{"compound": "GeRu2O6", "space_group": "P-31m, #162", "method": "LDA", "remark": "doubtful", "unit-cell volume [Å³]": 86.58, "number of atoms in the cell": 9}
{"compound": "ScAgPdIn", "space_group": "F-43m, #216", "method": "PBEsol", "volume of the conventional unit cell [Å³]": 284.7, "number of formula units Z": 4, "volume per atom [Å³]": 17.79}
{"compound": "tetragonal LaOF", "space_group": "P4/nmm", "method": "r²SCAN", "unit cell volume (6 atoms) [Å³]": 96.84}
{"compound": "Lu4CoB13", "space_group": "P4/mnc, #128", "method": "r²SCAN", "cell volume [Å³]": 347.8, "number of atoms in the cell": 36, "volume per atom [Å³]": 9.660}
{"compound": "KLiLa5MoTc4O18", "space_group": "Pc, #7", "method": "HSE06", "cell volume (Z = 2) [Å³]": 751.2}
{"compound": "Sn3Sb6Te11Se", "space_group": "Cm, #8", "method": "rev-vdW-DF2", "unit-cell volume (Z = 2) [Å³]": 1350, "volume per atom [Å³]": 32.15}
{"compound": "Zr2GaSb3", "space_group": "P-4m2, #115", "method": "HSE06", "unit cell volume (Z = 1) [Å³]": 133.5}
{"compound": "Cs6AgAuO2", "space_group": "P-6m2, #187", "method": "r²SCAN", "volume of the conventional unit cell [Å³]": 392.5, "number of atoms in the cell": 10, "volume per atom [Å³]": 39.25}
{"compound": "TaTi3C2N2", "space_group": "I4/mmm, #139", "method": "GFN1-xTB (tight binding)", "conventional cell volume (Z = 2) [Å³]": 143.2}
{"compound": "Ru3Cu3Al2", "space_group": "R-3m", "method": "MACE-MPA-0 (machine-learned potential)", "unit-cell volume (hexagonal axes) [Å³]": 325.4, "number of atoms in the cell": 24}
{"compound": "ZrGe2O6", "space_group": "P-31m, #162", "method": "r²SCAN", "volume of the conventional unit cell [Å³]": 94.41, "number of formula units Z": 1, "volume per atom [Å³]": 10.49}
{"compound": "6H-ZnS", "space_group": "P6_3mc, #186", "method": "PET-MAD-S 1.6 (machine-learned potential)", "cell volume V [Å³]": 235.0, "number of atoms in the cell": 12}
{"compound": "BeLi2Br4", "space_group": "I-42m, #121", "method": "SCAN+rVV10", "volume of the conventional unit cell (14 atoms) [Å³]": 353.5}
{"compound": "WRu5", "space_group": "P-62m, #189", "method": "OFR2", "unit cell volume (Z = 1) [Å³]": 82.65, "volume per atom [Å³]": 13.77}
{"compound": "SbBSeS3", "space_group": "P-1, #2", "method": "r2SCAN+rVV10", "unit cell volume [Å³]": 1170, "number of atoms in the cell": 48}
{"compound": "Sc4Co3Ga", "space_group": "P4/mmm", "method": "r²SCAN", "unit cell volume (Z = 1) [Å³]": 133.0, "volume per atom [Å³]": 16.62}